First-principles data

We ran r2SCAN meta-GGA on BiMg2SbO6 (R3) and found that its largest electro-optic tensor element r_ij is 2.54 pm/V, its largest EO figure of merit n³r is 23.7 pm/V and its max. EO figure of merit n³r/ε_r (ε_r parallel to the field) is 1.43 pm/V.

We ran r2SCAN meta-GGA on tetragonal Ti3Ni4Bi2Sb2 (I-42m) and found that its largest electro-optic tensor element r_ij is 0.50 pm/V, its largest EO figure of merit n³r is 49.7 pm/V and its max. EO figure of merit n³r/ε_r (ε_r parallel to the field) is 1.85 pm/V.

We ran r2SCAN and r2SCAN+rVV10 on tetragonal YAgTe2 (P-42_1m) and found that its largest electro-optic tensor element r_ij is 0.90 pm/V, its largest EO figure of merit n³r is 26.7 pm/V and its max. EO figure of merit n³r/ε_r (ε_r parallel to the field) is 1.51 pm/V.

We ran r2SCAN meta-GGA on orthorhombic K2ZnSi2O6 (C222_1) and found that its largest electro-optic tensor element r_ij is 0.80 pm/V, its largest EO figure of merit n³r is 3.25 pm/V and its max. EO figure of merit n³r/ε_r (ε_r parallel to the field) is 0.36 pm/V.

When α-AlAsO4 is calculated with r2SCAN meta-GGA, the largest electro-optic tensor element r_ij is 0.66 pm/V, the largest EO figure of merit n³r is 2.71 pm/V and the max. EO figure of merit n³r/ε_r (ε_r parallel to the field) is 0.55 pm/V.

We ran r2SCAN and r2SCAN+rVV10 on Ba2SiSe5 (Cm) and found that its largest electro-optic tensor element r_ij is 10.1 pm/V, its largest EO figure of merit n³r is 143 pm/V and its max. EO figure of merit n³r/ε_r (ε_r parallel to the field) is 9.88 pm/V.

We ran r2SCAN and r2SCAN+rVV10 on CuAl5Te8 (C2) and found that its largest electro-optic tensor element r_ij is 3.33 pm/V, its largest EO figure of merit n³r is 71.9 pm/V and its max. EO figure of merit n³r/ε_r (ε_r parallel to the field) is 7.31 pm/V.

When Na2HPO3·5H2O (Pmn21) is calculated with r2SCAN and r2SCAN+rVV10, the largest electro-optic tensor element r_ij is 0.47 pm/V, the largest EO figure of merit n³r is 1.49 pm/V and the max. EO figure of merit n³r/ε_r (ε_r parallel to the field) is 0.32 pm/V.

When tetragonal MgHfWO6 (P4_2nm) is calculated with r2SCAN meta-GGA, the largest electro-optic tensor element r_ij is 5.68 pm/V, the largest EO figure of merit n³r is 62.8 pm/V and the max. EO figure of merit n³r/ε_r (ε_r parallel to the field) is 2.29 pm/V.

We ran r2SCAN meta-GGA on orthorhombic BaGe6N8 (Imm2) and found that its largest electro-optic tensor element r_ij is 1.64 pm/V, its largest EO figure of merit n³r is 19.9 pm/V and its max. EO figure of merit n³r/ε_r (ε_r parallel to the field) is 1.51 pm/V.

When BiTeCl (P63mc) is calculated with r2SCAN and r2SCAN+rVV10, the largest electro-optic tensor element r_ij is 6.20 pm/V, the largest EO figure of merit n³r is 122 pm/V and the max. EO figure of merit n³r/ε_r (ε_r parallel to the field) is 6.81 pm/V.

We ran r2SCAN meta-GGA on orthorhombic CaZn2Ti2O7 (Imm2) and found that its largest electro-optic tensor element r_ij is 8.38 pm/V, its largest EO figure of merit n³r is 81.6 pm/V and its max. EO figure of merit n³r/ε_r (ε_r parallel to the field) is 5.04 pm/V.

We ran r2SCAN meta-GGA on monoclinic Li2ZnGeS4 (Pc) and found that its largest electro-optic tensor element r_ij is 1.87 pm/V, its largest EO figure of merit n³r is 18.7 pm/V and its max. EO figure of merit n³r/ε_r (ε_r parallel to the field) is 2.52 pm/V.

We ran r2SCAN meta-GGA on monoclinic ZrTi2O6 (Cm) and found that its largest electro-optic tensor element r_ij is 11.1 pm/V, its largest EO figure of merit n³r is 140 pm/V and its max. EO figure of merit n³r/ε_r (ε_r parallel to the field) is 3.80 pm/V.

When orthorhombic BiInSe3 (Cmc2_1) is calculated with r2SCAN and r2SCAN+rVV10, the largest electro-optic tensor element r_ij is 14.2 pm/V, the largest EO figure of merit n³r is 496 pm/V and the max. EO figure of merit n³r/ε_r (ε_r parallel to the field) is 16.7 pm/V.

We ran r2SCAN meta-GGA on monoclinic Al7BN8 (Cm) and found that its largest electro-optic tensor element r_ij is 2.32 pm/V, its largest EO figure of merit n³r is 21.6 pm/V and its max. EO figure of merit n³r/ε_r (ε_r parallel to the field) is 2.26 pm/V.

When tetragonal Al2GeTe (I-42d) is calculated with r2SCAN and r2SCAN+rVV10, the largest electro-optic tensor element r_ij is 3.01 pm/V, the largest EO figure of merit n³r is 95.8 pm/V and the max. EO figure of merit n³r/ε_r (ε_r parallel to the field) is 7.80 pm/V.

When orthorhombic SrB5O7F3 (Cmc2_1) is calculated with r2SCAN meta-GGA, the largest electro-optic tensor element r_ij is 1.31 pm/V, the largest EO figure of merit n³r is 4.91 pm/V and the max. EO figure of merit n³r/ε_r (ε_r parallel to the field) is 0.95 pm/V.

When tetragonal Ba4BiPO (I4mm) is calculated with r2SCAN and r2SCAN+rVV10, the largest electro-optic tensor element r_ij is 5.10 pm/V, the largest EO figure of merit n³r is 109 pm/V and the max. EO figure of merit n³r/ε_r (ε_r parallel to the field) is 6.74 pm/V.

When cubic Rb2Sr2(CO3)3 (I2_13) is calculated with r2SCAN meta-GGA, the largest electro-optic tensor element r_ij is 0.38 pm/V, the largest EO figure of merit n³r is 1.52 pm/V, the max. EO figure of merit n³r/ε_r (ε_r parallel to the field) is 0.20 pm/V and the refr. index is 1.588.

When monoclinic Ga2AlAsSe3 (Cm) is calculated with r2SCAN and r2SCAN+rVV10, the largest electro-optic tensor element r_ij is 3.20 pm/V, the largest EO figure of merit n³r is 63.4 pm/V and the max. EO figure of merit n³r/ε_r (ε_r parallel to the field) is 6.51 pm/V.